DFT results

With r2SCAN, we obtain for Sm3Ru4Ge13 [Pm-3n] a cell volume of 740.8 Å³ and a number of atoms in the cell of 40.

With PBE, we obtain for Eu2VO3Br [P4/nmm] a unit cell volume (Z = 2) of 248.8 Å³.